Computed values

| crystal | symmetry | theory | unit-cell volume (Z = 4) [Å³] |
|---|---|---|---|
| orthorhombic Pt3Ge2 | No. 63 | DFT-r2SCAN | 323.8 |